## Sr (space group Fm-3m)
RPBE results
unit cell volume: 233.3 Å³
number of atoms in the cell: 4
volume per atom: 58.33 Å³

## Mg$_2$SnAs$_2$ (space group #164)
HSE06 results
unit cell volume: 118.6 Å³
number of atoms in the cell: 5

## Fr2AuI7 (space group I4/mmm)
r2SCAN+rVV10 results
unit cell volume (Z = 2): 922.8 Å³
volume per atom: 46.14 Å³

## In$_4$As$_3$Bi (space group #215)
AM05 results
unit cell volume (8 atoms): 245.9 Å³